First-principles data

[r2SCAN] Mg2Pd (P6222): cell volume = 155.9 Å³, number of atoms in the cell = 9, volume per atom = 17.32 Å³
[r2SCAN+rVV10] Bi₂TeS₂ (R-3m, no. 166): conventional cell volume (hexagonal axes) = 433.9 Å³, number of formula units Z = 3, volume per atom = 28.93 Å³
[r2SCAN] K₂PdS₂ (Immm, no. 71): unit cell volume = 241.8 Å³, number of atoms in the cell = 10
[r2SCAN+rVV10] KNaPdS₂ (Pmmn, no. 59): cell volume V = 214.5 Å³, number of formula units Z = 2
[PET-OMat-S (machine-learned potential)] BAlSb₂ (P3m1, no. 156): volume of the unit cell = 96.42 Å³, number of formula units Z = 1, volume per atom = 24.10 Å³
[mBEEF] D88 Ti₅Si₃: volume of the unit cell (16 atoms) = 243.3 Å³
[BEEF-vdW] ZnInGaTe₄ (I-4, no. 82): unit-cell volume = 475.8 Å³, number of atoms in the cell = 14
[PBEsol] PbSnPo₂ (R-3m, no. 166): unit-cell volume (hexagonal axes) = 411.6 Å³, number of formula units Z = 3
[r2SCAN] gahnite (ZnAl₂O₄): volume of the conventional unit cell = 527.6 Å³, number of formula units Z = 8
[PBE] AlGa₂N₃ (Cc, no. 9): volume of the conventional unit cell = 275.5 Å³, number of atoms in the cell = 24
[r2SCAN] SrPd₂Sn₂ (P2₁/m, no. 11): unit cell volume (Z = 2) = 233.0 Å³, volume per atom = 23.30 Å³
[MACE-MPA-0 (machine-learned potential)] cubic CaZrO₃: cell volume (Z = 1) = 72.03 Å³
[mBEEF] L12 FePt₃ (remark: not the ground state): unit-cell volume (Z = 1) = 56.57 Å³
[r2SCAN] Y₄NiSn₈ (Pmm2, no. 25): unit cell volume = 325.1 Å³, number of formula units Z = 1
[r2SCAN] Hf₄Pt₃Pd (Pm, no. 6): cell volume (Z = 1) = 148.9 Å³
[SevenNet-l3i5 (machine-learned potential)] RbTeSeO₆ (Imma, no. 74): unit cell volume = 525.4 Å³, number of atoms in the cell = 36
[r2SCAN] Cs₂Zn₃Zr₂S₈ (P-1, no. 2): cell volume V (15 atoms) = 411.2 Å³
[HSE06] Al15RuW8O48 (P312): unit cell volume = 671.0 Å³, number of formula units Z = 1
[PBEsol] HfWO₄ (Cmmm, no. 65): cell volume = 141.9 Å³, number of formula units Z = 2
[PBEsol] Fr2NaLiTe2 (P-4m2): unit-cell volume = 226.6 Å³, number of formula units Z = 1, volume per atom = 37.77 Å³
[r2SCAN] ordered Sn₀.₂₅Ge₀.₅Si₀.₂₅O₂ (Imm2, no. 44): unit cell volume (24 atoms) = 231.3 Å³, volume per atom = 9.639 Å³
[PBE+U] Ca₂CdCr₃O₉ (P2₁/m, no. 11): cell volume V = 329.4 Å³, number of formula units Z = 2
[rev-vdW-DF2] TaNb₂WSe₈ (P-6m2, no. 187): unit cell volume = 261.1 Å³, number of atoms in the cell = 12
[PET-OMAD-S (machine-learned potential)] TaNbSb₂ (Imm2, no. 44): cell volume V = 165.8 Å³, number of formula units Z = 2, volume per atom = 20.72 Å³
[SevenNet-0+D3(BJ) (machine-learned potential)] ZnIn₂S₂Se₂ (Cmm2, no. 35): conventional cell volume (14 atoms) = 354.6 Å³, volume per atom = 25.33 Å³
[PBE] LuYCl₆ (C2, no. 5): unit cell volume = 563.4 Å³, number of atoms in the cell = 16
[r2SCAN+D3(BJ)-ATM] KInCl3 (R3): unit cell volume (hexagonal axes) = 929.3 Å³, number of atoms in the cell = 30
[PET-OMat-S (machine-learned potential)] LuZrSb (I4/mmm): cell volume V (12 atoms) = 293.1 Å³
[PBEsol] PtCu₆Pb (P-6m2, no. 187): unit cell volume (8 atoms) = 107.3 Å³
[SevenNet-l3i5 (machine-learned potential)] Al2AsSb (P3m1): unit cell volume = 107.8 Å³, number of formula units Z = 1
[PBE] Zr₃SnO₈ (I-42m, no. 121): cell volume (24 atoms) = 280.4 Å³
[r2SCAN] WMo2Te2O15 (P1): unit-cell volume = 491.2 Å³, number of atoms in the cell = 40